Computed values

When calcium rhodium platinum silicide (Ca₂Rh₃PtSi₄) (P4̄m2, no. 115) is calculated with r2SCAN, the electronic density of states N(EF) with SO coupling is 0.56 per eV per atom and the SOC-corrected cohesive energy is 5.32 eV/atom.

We ran r2SCAN on the Ta-Cr compound TaCr (P6₃/mmc, no. 194) and found that its electronic density of states N(EF) with SO coupling is 0.66 per eV per atom and its SOC-corrected cohesive energy is 5.40 eV/atom.

We ran r2SCAN on gadolinium bismuth oxide (Gd₂Bi₂O₇) (Fd3̄m, no. 227) and found that its electronic density of states N(EF) with SO coupling is 0.49 per eV per atom.

When Cu₂HgSnTe₂Se₂ (C2, no. 5) is calculated with r2SCAN+rVV10, the electronic density of states N(EF) with SO coupling is 0.011 per eV per atom.